intermetallic Ca2RhSn8 [P4/mmm, no. 123] was studied in r²SCAN, where its product of resistivity and electron mean free path along the least favourable axis equals 43.3 ×10⁻¹⁶ Ω m².
Within r²SCAN, intermetallic Ba2AuZn [P4/mmm, no. 123] is found to have a product of resistivity and electron mean free path along the least favourable axis of 12.4 ×10⁻¹⁶ Ω m².
the thorium aluminum carbide Th3Al2C2 [I4/mmm, no. 139] was studied in r²SCAN, where its product of resistivity and electron mean free path along the least favourable axis equals 46.7 ×10⁻¹⁶ Ω m².
Within r²SCAN, intermetallic LaMg9Pd3 [C2/m, no. 12] is found to have a product of resistivity and electron mean free path along the least favourable axis of 21.0 ×10⁻¹⁶ Ω m².
Within r²SCAN, Pd9Cu2Bi [P4/mmm] is found to have a product of resistivity and electron mean free path along the least favourable axis of 19.6 ×10⁻¹⁶ Ω m².
Within r²SCAN, the erbium ruthenium silicide Er3Ru4Si12 [Cmce, no. 64] is found to have a product of resistivity and electron mean free path along the least favourable axis of 50.4 ×10⁻¹⁶ Ω m².
Within r²SCAN, MgAgAl3 [P21/m] is found to have a product of resistivity and electron mean free path along the least favourable axis of 15.3 ×10⁻¹⁶ Ω m².
Ba3Ag2Sn2 [C2/m] was studied in r²SCAN, where its product of resistivity and electron mean free path along the least favourable axis equals 106 ×10⁻¹⁶ Ω m².
the silver gold antimonide AgAu4Sb [Cmmm, no. 65] was studied in r²SCAN, where its product of resistivity and electron mean free path along the least favourable axis equals 13.9 ×10⁻¹⁶ Ω m².
Within r²SCAN, the yttrium silver silicide Y3Ag2Si4 [C2/m, no. 12] is found to have a product of resistivity and electron mean free path along the least favourable axis of 29.2 ×10⁻¹⁶ Ω m².
BaHfAu2Ga2 [P-6m2] was studied in r²SCAN, where its product of resistivity and electron mean free path along the least favourable axis equals 34.3 ×10⁻¹⁶ Ω m².
Within r²SCAN, intermetallic Zn7Al6 [R-3m, no. 166] is found to have a product of resistivity and electron mean free path along the least favourable axis of 8.75 ×10⁻¹⁶ Ω m².